First-principles data

DFT-PBEsol predicts that KYbO₂ (R3̄m) has a volume of 15.0 A^3/atom.
DFT-r2SCAN predicts that Mn2Ni9In (P4/mmm) has a volume of 11.7 A^3/atom.